r2SCAN+rVV10 gives Fe2CuAuP2 [Cm, no. 8] a volume of the conventional unit cell (Z = 8) of 606.7 Å³. r2SCAN+rVV10 predicts that ordered Sr0.5Ca0.5TiO3 [Pbcm, no. 57] has a unit-cell volume (40 atoms) of 460.4 Å³.